Simulation summary

| crystal | space group | system | functional | remark | result | experiment |
|---|---|---|---|---|---|---|
| AgCs2As | Cmcm | - | r²SCAN | - | ε∞ (isotropic average) 6.167; long-wavelength refractive index n∞ averaged over polarisation directions 2.483 | - |
| BaB2ZrS3O3 | P1 | - | r2SCAN+D3(BJ) | - | ε∞ (isotropic average) 4.546; long-wavelength refractive index n∞ averaged over polarisation directions 2.132 | - |
| Al3AgCu2S6 | C2 | - | PBEsol | doubtful | ε∞ (isotropic average) 6.690; long-wavelength refractive index n∞ averaged over polarisation directions 2.587 | - |
| ZnKRbO2 | I4mm | - | r²SCAN | - | ε∞ (isotropic average) 2.766; long-wavelength refractive index n∞ averaged over polarisation directions 1.663; birefringence (ne − no) 0.111 | - |
| AuCsF6 | R-3m | - | LDA | - | ε∞ (isotropic average) 2.466; long-wavelength refractive index n∞ averaged over polarisation directions 1.570; birefringence (ne − no) 0.013; minimum optical phonon frequency ω_min at the Γ point (imaginary modes negative) -71.92 1/cm | - |
| Cd3ZnS4 | R3m | - | PBEsol | doubtful | ε∞ (isotropic average) 6.377; long-wavelength refractive index n∞ averaged over polarisation directions 2.525 | - |
| Sc2S3 | C2/m | -0.75% strain applied along the [010] axis | r2SCAN+D3(BJ)-ATM | - | ε∞ (isotropic average) 7.173; long-wavelength refractive index n∞ averaged over polarisation directions 2.678 | - |
| HfZn2O4 | C2/m | - | PBEsol | - | ε∞ (isotropic average) 4.258; long-wavelength refractive index n∞ averaged over polarisation directions 2.064 | - |
| Zn2CsRbP2 | P-3m1 | - | PBEsol | doubtful | ε∞ (isotropic average) 8.343; long-wavelength refractive index n∞ averaged over polarisation directions 2.888 | - |
| Zn2SrN2 | P-3m1 | - | PBEsol | doubtful | ε∞ (isotropic average) 10.27; long-wavelength refractive index n∞ averaged over polarisation directions 3.205 | - |
| ordered AlSb0.75P0.25 | P-43m | - | r2SCAN+D4 | doubtful | ε∞ (isotropic average) 9.635; long-wavelength refractive index n∞ averaged over polarisation directions 3.104 | - |
| CaO | - | - | PBEsol | - | ε∞ (isotropic average) 3.852; long-wavelength refractive index n∞ averaged over polarisation directions 1.963; birefringence (ne − no) 0.000 | electronic permittivity = 3.28 (square of refractive index), refractive index = 1.838 (free lime in clinker) |
| BiInLu2O6 | R3 | - | AK13 | - | ε∞ (isotropic average) 4.481; long-wavelength refractive index n∞ averaged over polarisation directions 2.117; birefringence (ne − no) -0.053 | - |
| SnGaAgO4 | I-4 | with the lattice vectors of AgScSnO4 | r2SCAN+D3(BJ) | doubtful | ε∞ (isotropic average) 3.718; long-wavelength refractive index n∞ averaged over polarisation directions 1.928 | - |
| AuAlSe2 | I-42d | on the lattice of AgAlSe2 | r²SCAN | doubtful | ε∞ (isotropic average) 8.467; long-wavelength refractive index n∞ averaged over polarisation directions 2.910 | - |
| zinc-blende SiC | - | shear strain of +0.75% between the [110] and [001] directions | LDA | - | ε∞ (isotropic average) 6.966; long-wavelength refractive index n∞ averaged over polarisation directions 2.639 | unstrained SiC (3C, F-43m): electronic permittivity = 6.52 (300 K); unstrained SiC (cubic, F-43m): refractive index = 2.65 (at 589 nm) |
| RbTe | Pbam | +1.6% strain applied along the [100] axis | PBEsol | doubtful | ε∞ (isotropic average) 6.666; long-wavelength refractive index n∞ averaged over polarisation directions 2.582 | - |
| Na2AlInH8 | Amm2 | - | PBEsol | - | ε∞ (isotropic average) 3.191; long-wavelength refractive index n∞ averaged over polarisation directions 1.786 | - |
| ZrNa2Cl6 | I4/m | - | r2SCAN+D3(BJ)-ATM | - | ε∞ (isotropic average) 2.870; long-wavelength refractive index n∞ averaged over polarisation directions 1.694; birefringence (ne − no) 0.018 | - |
| Cs2PdSe2 | Immm | - | PBEsol | doubtful | ε∞ (isotropic average) 6.692; long-wavelength refractive index n∞ averaged over polarisation directions 2.587 | - |
| TlCs4Cl5 | I4 | - | r²SCAN | - | ε∞ (isotropic average) 2.559; long-wavelength refractive index n∞ averaged over polarisation directions 1.600; birefringence (ne − no) -0.001 | - |
| Li2BaSnO4 | I-42m | - | HLE16 | - | ε∞ (isotropic average) 3.097; long-wavelength refractive index n∞ averaged over polarisation directions 1.760; birefringence (ne − no) 0.028 | - |
| Cd2Zn2SSe3 | Amm2 | - | AK13 | - | ε∞ (isotropic average) 5.352; long-wavelength refractive index n∞ averaged over polarisation directions 2.313 | - |